Computed values

We ran r²SCAN+rVV10 on CuS [F-43m] and found that its conventional cell volume (Z = 4) is 136.2 Å³ and its volume per atom is 17.02 Å³.

We ran PBEsol on WInO4 [I41/a] and found that its conventional cell volume (48 atoms) is 582.5 Å³.

When Bi2AsSeCl [I-4m2] is calculated with r²SCAN, the conventional cell volume (Z = 2) is 279.4 Å³.

When NaMgSb [P4/nmm] is calculated with PBEsol, the conventional cell volume (Z = 2) is 162.0 Å³.

When Ti7MoN8 [R3m] is calculated with r²SCAN, the conventional cell volume (hexagonal axes, 48 atoms) is 458.4 Å³.

When orthorhombic BaTiO3 is calculated with PBEsol, the conventional cell volume (Z = 2) is 126.8 Å³.

When Ru3B [Cmcm] is calculated with r²SCAN, the conventional cell volume (16 atoms) is 186.2 Å³.

We ran PET-MAD-S 1.6 (machine-learned potential) on B19 WIr and found that its conventional cell volume is 59.72 Å³ and its number of formula units Z is 2.

We ran HSE06 on Al3GaSb2Bi2 [Fmm2] and found that its conventional cell volume is 978.7 Å³ and its number of atoms in the cell is 32.

We ran PBEsol on CaGeO3 perovskite [Pnma] and found that its conventional cell volume is 208.0 Å³ and its number of atoms in the cell is 20.

We ran PBEsol on SrMgPd2 [R-3m] and found that its conventional cell volume (hexagonal axes) is 270.9 Å³, its number of atoms in the cell is 12 and its volume per atom is 22.58 Å³.

When IrPTe [P213] is calculated with PET-OMAD-S (machine-learned potential), the conventional cell volume (Z = 4) is 219.8 Å³ and the volume per atom is 18.32 Å³.